Computed values

Crystal & Symmetry & Theory & Atomic volume [Å³ per atom] \\
\hline
BiIrTe & P2_13, no. 198 & r²SCAN & 23.6 \\